Calculated properties

- intermetallic TaWMoCr in F4̄3m, #216: r2SCAN average Bader volume of Ta 14.7 Å3, average Bader volume of W 17.8 Å3, average Bader volume of Mo 16.1 Å3, average Bader volume of Cr 12.0 Å3
- intermetallic YCoGa₃ in Pm3̄m, #221: r2SCAN Ga 4p PDOS per atom integrated over occupied states 2.1, Ga 4p-band center vs. EF (occupied states) -3.53 eV
- SrAg₂BSe₄ in I222, #23: r2SCAN Ag 4d partial density of states at the Fermi level per eV per Ag atom 0.26, Sr 4d partial density of states at the Fermi level per eV per Sr atom 0.066, B 2p partial density of states at the Fermi level per eV per B atom 0.061, Se 4p partial density of states at the Fermi level per eV per Se atom 0.51
- Fe₅₅B₂₀Co₂₀Y₅ glass: r2SCAN (remark: a learned potential made the glass) density d 7.25 g/cm³